| compound | space group | functional | remark | result |
|---|---|---|---|---|
| Hg2MgSeTe2 | I-4m2 | SevenNet-l3i5 (machine-learned potential) | - | conventional cell volume (12 atoms) 409.3 Å³; volume per atom 34.11 Å³ |
| ZrSiO₄ | F4̄3m, #216 | DFT (PBE) | - | conventional cell volume (24 atoms) 570.4 Å³; volume per atom 23.77 Å³ |
| Cu₂O | P4₃2₁2, #96 | r2SCAN meta-GGA | doubtful | conventional cell volume (Z = 4) 153.4 Å³ |
| Tl₂In₃Re₅O₂₀ | C2/c, #15 | r2SCAN meta-GGA | - | conventional cell volume 2143 Å³; number of atoms in the cell 120; volume per atom 17.86 Å³ |
| BaSrAl₄S₄Se₄ | C222, #21 | DFT (PBEsol) | - | conventional cell volume 714.4 Å³; number of formula units Z 2 |
| CdPtSn₂O₆ | Cmmm, #65 | HISS | - | conventional cell volume (Z = 2) 245.6 Å³ |
| KH₂N | P2₁2₁2, #18 | DFT (PBEsol) | - | conventional cell volume (Z = 2) 100.9 Å³; volume per atom 12.61 Å³ |
| AgSnF₆ | P1̄, #2 | SevenNet-l3i5 (machine-learned potential) | doubtful: it relaxed to a cell whose proportions differ from the given one's by over 8% | conventional cell volume 131.0 Å³; number of atoms in the cell 8 |
| SnGe₅Pb₂ | Pmm2, #25 | r2SCAN meta-GGA | - | conventional cell volume (8 atoms) 229.2 Å³; volume per atom 28.64 Å³ |
| Au₂AlGaO₄ | R3̄m, #166 | r2SCAN meta-GGA | - | conventional cell volume (hexagonal axes, 24 atoms) 277.8 Å³; volume per atom 11.57 Å³ |
| Th₂CeO₆ | Immm, #71 | DFT (PBEsol) | - | conventional cell volume 250.5 Å³; number of atoms in the cell 18; volume per atom 13.92 Å³ |
| Ag₃Ru₄Te₈SeCl | Pm, #6 | r2SCAN meta-GGA | - | conventional cell volume 390.0 Å³; number of formula units Z 1 |
| zinc-blende ZnS | F4̄3m, #216 | SevenNet-l3i5+D3(BJ) (machine-learned potential) | - | conventional cell volume (Z = 4) 156.0 Å³; volume per atom 19.50 Å³ |
| CrMnGe | P6₃/mmc, #194 | DFT (PBEsol) | - | conventional cell volume 71.25 Å³; number of atoms in the cell 6; volume per atom 11.88 Å³ |
| BiSc₃Te₂ | R3̄m, #166 | r²SCAN+rVV10 | - | conventional cell volume (hexagonal axes) 466.0 Å³; number of atoms in the cell 18 |
| TiPdNi2Si8 | Cmmm | DFT (PBEsol) | - | conventional cell volume 348.2 Å³; number of formula units Z 2 |
| InN | F4̄3m, #216 | SCAN | - | conventional cell volume 124.4 Å³; number of formula units Z 4 |
| K3InNb2O8 | P-3m1 | MACE-MPA-0 (machine-learned potential) | - | conventional cell volume (Z = 1) 248.1 Å³ |
| L11 NiCu | R-3m | DFT (PBEsol) | - | conventional cell volume (hexagonal axes) 64.96 Å³; number of formula units Z 3 |
| SnSi5C6 | P3m1 | DFT (PBEsol) | - | conventional cell volume 134.7 Å³; number of formula units Z 1; volume per atom 11.22 Å³ |
| Fe₄Pt₂Au₃ | Imm2, #44 | r2SCAN meta-GGA | - | conventional cell volume 267.5 Å³; number of formula units Z 2; volume per atom 14.86 Å³ |
| Ni₂ZrO₄ | P1, #1 | r²SCAN+U | - | conventional cell volume 228.7 Å³; number of formula units Z 3 |
| Mg₄In₄SiTe₁₂ | C2, #5 | r²SCAN+rVV10 | - | conventional cell volume 1459 Å³; number of formula units Z 2; volume per atom 34.74 Å³ |
| In₂NpCl₃F₃ | Amm2, #38 | r2SCAN meta-GGA | - | conventional cell volume (Z = 2) 399.8 Å³ |